Calculated properties

formula  symmetry  theory  computed band-gap energy [eV]
HgSnSe2  R-3m  hybrid DFT (HSE06)  0.26
Cd3Te2Cl2  I213  hybrid DFT (HSE06)  2.55